Calculated properties

(111)-oriented Sr2GdOsO6 surface in C2/m / r2SCAN / adsorption energy of CO on a metal or metalloid ion -1.57 eV
(001)-oriented LiMg12Ni4TcO18 surface in P4/nmm, on: cation / r²SCAN+U / adsorption energy of CO on a metal or metalloid ion -0.49 eV / adsorption energy of H2O on a metal or metalloid ion -0.70 eV / adsorption energy of CO on a metal or metalloid ion less that of H2O 0.22 eV